DFT results

At the SOGGA11 level, C5NbSi2Ti2 (#156) shows a unit cell volume (10 atoms) of 122.2 Å³.